Calculated properties

In2SeS (space group P2/m); r2SCAN meta-GGA; hole effective mass (harmonic mean over directions): 0.335 m₀
ScZrAu2Zn2 intermetallic (space group P-3m1, trigonal); r2SCAN meta-GGA; Fermi-level density of states g(E_F) in the presence of SOC: 0.53 per eV per atom
sodium lithium telluride NaLiTe (space group F-43m, cubic); GGA-PBEsol; static dielectric constant ε_0: 8.5
manganese vanadium sulfide Mn2VS6 (space group C2/m, monoclinic); HSE06 hybrid DFT; calculated energy band gap: 0.00 eV
MnGeTeO6 (space group P312); HSE06 hybrid DFT; high-frequency dielectric constant ε_∞: 3.63; real part of the refractive index: 1.91; birefringence δ: 0.149; reflectance in the transparent region below the gap: 0.097; clamped-ion polarisability: 11.4 Å³ per formula unit
BaYAuTe3 (space group Cmcm); r2SCAN+rVV10; ratio of bulk modulus to shear modulus: 2.25; longitudinal sound velocity: 3.10 km s⁻¹; transverse sound velocity: 1.64 km s⁻¹; Debye velocity: 1.83 km s⁻¹; Debye temperature: 173 K; theoretical minimum κ_L: 0.36 W/m·K
β-Al2Ca3N4, C substitutional on N, site 8f at 0.12 0.32 0.02; r2SCAN with HSE06 band edges; ZPL (e⁻ capture at q = 0): 2.26 eV
Ra(OH)Cl·2H2O (space group P4/nmm, tetragonal); r2SCAN+rVV10 shifted to the HSE06 gap; long-wavelength index of refraction: 1.65; high-frequency dielectric constant ε_∞: 2.73; index of refraction at 589 nm: 1.67; optical birefringence (λ → ∞): 0.020; birefringence at a wavelength of 589 nm: 0.022; Abbe coefficient: 61
yttrium copper antimonide Y5Cu2Sb (space group I4/mcm, tetragonal); r2SCAN meta-GGA; Cu–Cu nearest-neighbor distance: 2.90 Å; nearest-neighbour bond length d(Y–Cu): 2.91 Å; nearest-neighbour bond length d(Y–Sb): 3.24 Å
ZnAg2SiO4 (space group Pc, monoclinic), Si 2p3/2 XPS peak; HSE06 hybrid DFT; E_B referred to the valence-band maximum (VBM): 98.80 eV
melt-quenched amorphous Al0.68P0.14Si0.11B0.07Ox; r2SCAN+rVV10 (remark: a learned potential made the glass); mean Born effective charge (BEC) on aluminum atoms: 2.77 e; mean Born effective charge (BEC) on boron atoms: 2.19 e; mean Born effective charge (BEC) on oxygen atoms: -1.70 e; mean Born effective charge (BEC) on phosphorus atoms: 3.53 e; mean Born effective charge (BEC) on silicon atoms: 3.15 e
Co2Ni3P3 (space group I-4m2); r2SCAN meta-GGA; G-modulus: 71 GPa; Young's modulus: 187 GPa
thallium cerium iodide Tl3CeI7 (space group Cm, monoclinic); r2SCAN+rVV10; calculated lowest direct bandgap: 0.41 eV; calculated band-gap energy (incl. SOC): 0.35 eV
Sc3ZrAl8 intermetallic (space group R3m, rhombohedral); r2SCAN meta-GGA; Re(ε) at 633 nm: 0.62; imaginary permittivity ε″ at 633 nm: 37
AgZr(BO3)2 (space group C2/c); r2SCAN meta-GGA; crystallographic density D_x: 4.75 g cm⁻³
RbMnBi (space group P4/nmm); r2SCAN+rVV10; number of 4p electrons per rubidium atom in filled states: 6.0; mean energy of the filled rubidium 4p states measured from the valence band edge: -12.25 eV; number of 3d electrons per manganese atom in filled states: 5.4; mean energy of the filled manganese 3d states measured from the valence band edge: -3.33 eV; number of 6s electrons per bismuth atom in filled states: 1.8; mean energy of the filled bismuth 6s states measured from the valence band edge: -10.35 eV